r2SCAN+rVV10 run on hexagonal Rb3Os2Br9 in P6_3/mmc finished: average electron effective mass = 3.30 m_e